Compound, Symmetry, Functional, Result
La₂SnBr₂, R3̄m, optB88-vdW, "unit-cell volume (hexagonal axes, Z = 3) 542.8 Å³; volume per atom 36.19 Å³"
RhVO₄, Cmcm, r2SCAN+U, unit-cell volume (Z = 4) 288.2 Å³
β-MoNi₄, -, HSE06, unit-cell volume (Z = 2) 112.4 Å³; volume per atom 11.24 Å³
Pb₅Se₂S₂Te, Immm, r2SCAN, unit-cell volume 588.7 Å³; number of formula units Z 2
MnCo₃Ga₄, P4/mmm, MACE-MPA-0 (machine-learned potential), unit-cell volume 99.28 Å³; number of atoms in the cell 8; volume per atom 12.41 Å³
HfTi₂S, Cmcm, r2SCAN, unit-cell volume 257.4 Å³; number of atoms in the cell 16
rutile GeO2, P42/mnm, r2SCAN0, unit-cell volume (Z = 2) 54.32 Å³
Cs₂InSb, Amm2, SCAN+rVV10, unit-cell volume 385.3 Å³; number of formula units Z 2
Cu2BeSiTe4, I-42m, r2SCANh, unit-cell volume (Z = 2) 400.3 Å³
AgCuHgZnBr₆, C2, r2SCAN+rVV10, unit-cell volume 570.0 Å³; number of atoms in the cell 20; volume per atom 28.50 Å³
HfAl₃, Fmmm, PET-OMAD-S (machine-learned potential), unit-cell volume 271.1 Å³; number of formula units Z 4
Ga₂AlSbSe₃, Cm, PET-MAD-S 1.6 (machine-learned potential), unit-cell volume 380.9 Å³; number of formula units Z 2; volume per atom 27.20 Å³
LaAgAl2, R-3m, r2SCAN, "unit-cell volume (hexagonal axes, 36 atoms) 764.6 Å³"
Y₃PtAl₃Sn₂, P6̄2m, MS2, unit-cell volume (Z = 1) 195.0 Å³
hexagonal CdSe, -, r2SCAN, unit-cell volume (Z = 2) 116.0 Å³
ScTaO₄, Cmmm, r2SCAN, unit-cell volume (12 atoms) 143.4 Å³
Nd₂Tb₄O₈(O₂), C2/m, r2SCAN, unit-cell volume 449.9 Å³; number of atoms in the cell 32
SiGe₇, R3, PET-OMat-S (machine-learned potential), unit-cell volume (hexagonal axes) 511.7 Å³; number of formula units Z 3
Ti₃CrTe₆, R3̄, r2SCAN+rVV10, unit-cell volume (hexagonal axes) 766.7 Å³; number of formula units Z 3; volume per atom 25.56 Å³
Cs2Hg3PbBi4, P4mm, r2SCAN+rVV10, unit-cell volume (Z = 1) 346.1 Å³
L12 VPt₃, -, GAM, unit-cell volume (4 atoms) 60.76 Å³
Ti3Al, Fmmm, PBEsol, unit-cell volume (Z = 4) 258.8 Å³
NaCdP, F-43m, HSE06, unit-cell volume 260.1 Å³; number of formula units Z 4
LiCa₃Ni₂N₃, Cccm, r2SCAN, unit-cell volume 537.1 Å³; number of formula units Z 4
LiNO₂, Imm2, LDA, unit-cell volume (Z = 2) 74.70 Å³
MgV₂O₅, Cmcm, r2SCAN+U, unit-cell volume 404.5 Å³; number of atoms in the cell 32
La₂RuC, Immm, MACE-MPA-0 (machine-learned potential), unit-cell volume (Z = 2) 211.0 Å³
Li₂SiF₆, P321, r2SCAN, unit-cell volume (27 atoms) 260.0 Å³; volume per atom 9.630 Å³
BaSrZn₂O₄, Pmn2₁, PBEsol, unit-cell volume 229.9 Å³; number of formula units Z 2
Co₄Ga₃Sn, P4/mmm, r2SCAN, unit-cell volume (8 atoms) 98.74 Å³
AlBN₂, P4̄m2, PET-OMat-S (machine-learned potential), unit-cell volume 65.09 Å³; number of atoms in the cell 8
B2 CoFe, Pm3̄m, r2SCAN+rVV10, unit-cell volume 22.65 Å³; number of atoms in the cell 2